DFT results

- gillespite II (BaFeO10Si4), (001) surface, terminated by Ba over 2 O, from the bulk band edges: r²SCAN+U surface IP 3.46 eV